Computed values

Crystal & Space group & Functional & Result \\
\hline
Y2Pd4Au3 & C2/m & r²SCAN & nearest-neighbour Au–Au distance 2.76 Å; shortest Pd–Au bond length 2.78 Å; shortest Y–Pd bond length 2.80 Å \\
C$_{4}$I$_{15}$La$_{10}$ & #2 & r2SCAN+rVV10 & nearest-neighbour C–C distance 1.40 Å; shortest La–C bond length 2.36 Å; shortest La–I bond length 3.16 Å \\
CoO$_{6}$PtTe & #102 & r2SCAN+U & shortest Te–O bond length 1.94 Å; shortest Pt–O bond length 2.00 Å; shortest Co–O bond length 2.02 Å \\
C$_{20}$H$_{25}$NO$_{5}$ & #1 & r2SCAN+rVV10 & shortest C–H bond length 1.08 Å; shortest C–O bond length 1.36 Å; nearest-neighbour C–C distance 1.38 Å; shortest C–N bond length 1.45 Å \\